Simulation summary

Task: estimate the DFT-PBEsol result for tetragonal Fe6MnPdPt2 [P4mm].
Answer: unit cell volume (10 atoms) 123.2 Å³

Task: estimate the r2SCAN+rVV10 result for monoclinic Br4FPbSc [C2/m].
Answer: unit cell volume 377.3 Å³ and number of formula units Z 2

Q: What does AM05 give for tetragonal BCaRh2Zn2 [P4/mmm]?
A: The unit cell volume is 92.80 Å³ and the number of atoms in the cell is 6.

Task: estimate the vdW-DF-C09 result for EuGe2-type CaSi2 [P-3m1].
Answer: unit cell volume 63.49 Å³ and number of atoms in the cell 3

Task: estimate the BLYP result for rhombohedral Al2GeMgO6 [R-3].
Answer: unit cell volume (hexagonal axes, 30 atoms) 316.6 Å³

Q: What does vdW-DF-cx give for SrZn2O3 [Immm]?
A: The unit cell volume is 148.6 Å³ and the number of atoms in the cell is 12.

Q: What does PBEsol+D3 give for B3AlN4 [Amm2]?
A: The unit cell volume (16 atoms) is 111.6 Å³.

Q: What does DFT (r2SCAN) give for orthorhombic Mg2PbS4Sn [Cmmm]?
A: The unit cell volume is 353.9 Å³, the number of atoms in the cell is 16 and the volume per atom is 22.12 Å³.

Q: What does DFT-PBEsol give for tetragonal AlGaPd [I4mm]?
A: The unit cell volume is 89.10 Å³ and the number of formula units Z is 2.

Task: estimate the MACE-MPA-0 (machine-learned potential) result for monoclinic AgCa2GaN [P21/m].
Answer: unit cell volume 201.3 Å³ and number of formula units Z 2

Task: estimate the DFT (r2SCAN) result for tetragonal Ag4NiTi4 [I4/mmm].
Answer: unit cell volume (Z = 2) 293.4 Å³ and volume per atom 16.30 Å³

Q: What does r2SCAN+rVV10 give for monoclinic GaK3Se3 [P21/c]?
A: The unit cell volume is 849.2 Å³, the number of atoms in the cell is 28 and the volume per atom is 30.33 Å³.

Q: What does hybrid DFT (HSE06) give for cubic Al3La3O12Y2 [Ia-3d]?
A: The unit cell volume (160 atoms) is 2178 Å³ and the volume per atom is 13.61 Å³.

Task: estimate the DFT-PBEsol result for monoclinic AgI4Ni [C2].
Answer: unit cell volume (12 atoms) 403.5 Å³

Task: estimate the GFN1-xTB (tight binding) result for rhombohedral BN.
Answer: unit cell volume (hexagonal axes, 6 atoms) 55.46 Å³

Q: What does r2SCAN+rVV10 give for trigonal CrInS5Zn2 [P3m1]?
A: The unit cell volume (Z = 8) is 1422 Å³.

Task: estimate the DFT-PBE result for Al3VO6 [R-3].
Answer: unit cell volume (hexagonal axes, Z = 6) 546.0 Å³

Q: What does DFT-PBEsol give for cubic FeMn [Pm-3m]?
A: The unit cell volume (2 atoms) is 21.30 Å³ and the volume per atom is 10.65 Å³.

Q: What does DFT (r2SCAN) give for orthorhombic Ag3Ga2Sr2 [Cmcm]?
A: The unit cell volume (28 atoms) is 675.9 Å³.

Q: What does MS-PBEl give for tetragonal I2K4O [I4/mmm]?
A: The unit cell volume (Z = 2) is 530.4 Å³.

Q: What does DFT (r2SCAN) give for BeZn4S2Se3 [R3m]?
A: The unit cell volume (hexagonal axes) is 612.9 Å³, the number of atoms in the cell is 30 and the volume per atom is 20.43 Å³.

Task: estimate the DFT (LDA) result for rhombohedral CdGeP2 [R3m].
Answer: unit cell volume (hexagonal axes) 266.8 Å³ and number of formula units Z 3

Q: What does r2SCAN0 give for L12 AlZr3?
A: The unit cell volume is 83.36 Å³ and the number of atoms in the cell is 4.

Task: estimate the DFT-PBE result for Zr3In [Pm-3m].
Answer: unit cell volume (4 atoms) 89.40 Å³

Q: What does DFT (LDA) give for trigonal AsIn4P2Sb [P3m1]?
A: The unit cell volume is 219.3 Å³, the number of formula units Z is 1 and the volume per atom is 27.42 Å³.

Q: What does MS2 give for CdCl2-type Cl2Co [R-3m]?
A: The unit cell volume (hexagonal axes, 9 atoms) is 202.4 Å³.

Task: estimate the HSE03 result for orthorhombic Ag3AuLa2 [Pmm2].
Answer: unit cell volume (Z = 1) 150.6 Å³

Task: estimate the MACE-MPA-0 (machine-learned potential) result for Ta3WC4 [C2/c].
Answer: unit cell volume (32 atoms) 352.5 Å³

Q: What does SG4 give for orthorhombic IrNi5TaW [Amm2]?
A: The unit cell volume (16 atoms) is 196.5 Å³.

Task: estimate the r2SCAN+rVV10 result for tetragonal Cs2InSe2Te2 [P-4m2].
Answer: unit cell volume (7 atoms) 255.5 Å³

Q: What does DFT (r2SCAN) give for tetragonal Hf7O32WZr8 [I-42m]?
A: The unit cell volume is 1068 Å³ and the number of atoms in the cell is 96.

Q: What does PET-OMAD-S (machine-learned potential) give for rhombohedral CNNaSe [R3m]?
A: The unit cell volume (hexagonal axes, Z = 3) is 260.7 Å³.